{"formula": "CoRhScSi2", "sg": "C2, #5", "xc": "PET-OMat-S (machine-learned potential)", "unit cell volume (Z = 6) [Å³]": 441.0, "volume per atom [Å³]": 14.70}